Computed values

1. Fd-3m Si(100) on P21/c La2SiO5(10-1): r2SCAN+rVV10 ideal work of separation (W_sep) 1.09 J/m2, smallest cross-interface atomic separation 1.72 Å, interface dipole potential 1.71 eV
2. ZnGeAs₂(100) on CdSnP₂(100), coincidence cell 2: r2SCAN+rVV10 ideal work of adhesion 2.08 J/m2, min. cross-interface atomic distance 2.35 Å
3. Mo₂C(010) on NiS(02-21): r2SCAN+rVV10 ideal work of separation (W_sep) 3.25 J/m2, smallest cross-interface atomic separation 1.90 Å, ΔΦ (film relative to the substrate) -0.98 eV
4. RuO₂(101) on LiRhO₂(0001): r2SCAN+rVV10 (remark: this method failed a lab check: work of separation) ideal work of separation (W_sep) 1.10 J/m2
5. TaIr₃(100) on YGe₃(010): r2SCAN+rVV10 ideal work of separation (W_sep) 4.98 J/m2, smallest cross-interface atomic separation 2.63 Å, ΔΦ (film relative to the substrate) 0.46 eV
6. W₂C(010) on BaSi₂O₅(100): r2SCAN+rVV10 (remark: this method failed a lab check: work of separation) ideal work of separation (W_sep) 0.669 J/m2
7. Cr(100) on Zn₂SnO₄(010) [spinel (110)]: r2SCAN+rVV10 (remark: this method failed a lab check: work of separation) ideal work of separation (W_sep) 3.19 J/m2
8. Ba₄As₂O(101) on Ba₂ZnN₂(101): r2SCAN+rVV10 ideal work of separation (W_sep) 0.91 J/m2, smallest cross-interface atomic separation 2.65 Å, interface dipole potential 1.40 eV
9. P4/mmm CoPt(101) on P63/mmc Hf2S(0001): r2SCAN+rVV10 ideal work of separation (W_sep) 5.01 J/m2, smallest cross-interface atomic separation 2.57 Å, ΔΦ (film relative to the substrate) 0.804 eV
10. TaAs₂(100) on BaPdS₂(110): r2SCAN+rVV10 (remark: this method failed a lab check: work of separation) ideal work of separation (W_sep) 0.699 J/m2
11. I4/mmm Li2CN2(101) on P-1 HfZrO4(101) [baddeleyite (-101)]: r2SCAN+rVV10 ideal work of separation (W_sep) 1.20 J/m2, smallest cross-interface atomic separation 1.79 Å, interface dipole potential -1.22 eV
12. Fm-3m NdS(100) on Cmce BaB2Se6(001): r2SCAN+rVV10 (remark: this method failed a lab check: work of separation) ideal work of separation (W_sep) 1.28 J/m2
13. PtTe₂(0001) on NaInSe₂(10-11): r2SCAN+rVV10 (remark: this method failed a lab check: work of separation) ideal work of separation (W_sep) 0.291 J/m2
14. Sr(10-10) on Ti₅Si₃(0001), coincidence cell 2: r2SCAN+rVV10 ideal work of separation (W_sep) 1.93 J/m2, smallest cross-interface atomic separation 3.19 Å, ΔΦ (film relative to the substrate) -1.77 eV
15. P6/mmm YbSi2(11-20) on P63/mmc Er(0001): r2SCAN+rVV10 ideal work of separation (W_sep) 2.38 J/m2, smallest cross-interface atomic separation 2.72 Å, ΔΦ (film relative to the substrate) 0.62 eV
16. BaNb₂O₆(010) on FeP₂(010): r2SCAN+rVV10 ideal work of separation (W_sep) 0.838 J/m2, smallest cross-interface atomic separation 1.58 Å, interface dipole potential -1.36 eV
17. Au(110) on CaS(100), coincidence cell 2: r2SCAN+rVV10 (remark: this method failed a lab check: work of separation) ideal work of separation (W_sep) 0.947 J/m2
18. ZrIr₃(100) on Cs₂S(001): r2SCAN+rVV10 (remark: this method failed a lab check: work of separation) ideal work of separation (W_sep) 1.58 J/m2
19. P6/mmm LaZn5(0001) on P-3m1 HfTe2(0001): r2SCAN+rVV10 ideal work of separation (W_sep) 0.711 J/m2, smallest cross-interface atomic separation 3.02 Å, ΔΦ (film relative to the substrate) -1.14 eV
20. Zr₂InN(0001) on CoAsS(010): r2SCAN+rVV10 (remark: this method failed a lab check: work of separation) ideal work of separation (W_sep) 3.41 J/m2
21. Ni₃B(001) on NaHoS₂(0001): r2SCAN+rVV10 (remark: this method failed a lab check: work of separation) ideal work of separation (W_sep) 0.94 J/m2
22. hexagonal MoTe₂(0001) on Al₄CO₄(110): r2SCAN+rVV10 ideal work of separation (W_sep) 0.275 J/m2, smallest cross-interface atomic separation 2.92 Å, interface dipole potential -0.474 eV
23. KDyS₂(0001) on KN₃(100): r2SCAN+rVV10 ideal work of separation (W_sep) 0.375 J/m2, smallest cross-interface atomic separation 2.77 Å, interface dipole potential -2.10 eV
24. P42/mnm IrO2(110) on P-421m BaS3(001): r2SCAN+rVV10 (remark: this method failed a lab check: work of separation) ideal work of separation (W_sep) 1.69 J/m2